triclinic Re₄Al₁₁ (No. 2) by DFT-r2SCAN → shear modulus 96.7 GPa, Young's modulus 242 GPa, Poisson ratio 0.25, density 7.66 g/cm³, hydrostatic bulk modulus 159 GPa, universal anisotropy index 0.53
triclinic Rb₂Sb₂Se₃S (No. 1) by r2SCAN+rVV10 → shear modulus 6.3 GPa, Young's modulus 16.6 GPa, Poisson ratio 0.32, density 4.13 g/cm³, hydrostatic bulk modulus 13.2 GPa, universal anisotropy index 8.8
monoclinic Zr₅TiRh₆ (No. 12) by DFT-r2SCAN → shear modulus 59.2 GPa, Young's modulus 160 GPa, Poisson ratio 0.35, density 8.86 g/cm³, hydrostatic bulk modulus 176 GPa, universal anisotropy index 0.62
cubic Pr₇UN₈ (No. 225) by r2SCAN+rVV10 → shear modulus 98 GPa, Young's modulus 243 GPa
orthorhombic Y₆Co₂Al (No. 71) by DFT-r2SCAN → shear modulus 31.8 GPa, Young's modulus 79.5 GPa, Poisson ratio 0.25, density 4.97 g/cm³, hydrostatic bulk modulus 53.2 GPa, universal anisotropy index 0.03
cubic NiPt₂S₄ (No. 227) by DFT-r2SCAN → shear modulus 62.4 GPa, Young's modulus 162 GPa, Poisson ratio 0.30, density 8.14 g/cm³, hydrostatic bulk modulus 133 GPa, universal anisotropy index 0.05
Cd3(SeO3)2(SeO4) (P21) by DFT-r2SCAN → shear modulus 15.1 GPa, Young's modulus 41.3 GPa, Poisson ratio 0.37, density 5.30 g/cm³, hydrostatic bulk modulus 48.1 GPa, universal anisotropy index 2.3
MgSc2HfN4 (P2/m) by DFT-r2SCAN → shear modulus 165 GPa, Young's modulus 394 GPa, Poisson ratio 0.19, density 6.44 g/cm³, hydrostatic bulk modulus 212 GPa, universal anisotropy index 0.09